DFT-r2SCAN gives BaCd2Ge2 in I4/mmm a vibrational entropy (50 K) of 40.5 J/(mol K), a vibrational entropy (100 K) of 99.5 J/(mol K), a vibrational entropy (200 K) of 177.0 J/(mol K), a vibrational entropy (298 K) of 225.0 J/(mol K), a vibrational entropy (600 K) of 311.0 J/(mol K) and a vibrational entropy (1000 K) of 374.5 J/(mol K). DFT-r2SCAN predicts that the cerium europium cobalt silicide CeEuCo4Si4 in P4/mmm has an energy above hull of 8 meV/atom, a cohesive energy of 5.00 eV/atom, a states at Fermi level of 0.64 per eV per atom, an unenhanced Sommerfeld coefficient of 15.0 mJ/(mol K²) and a density of 6.93 g/cm³.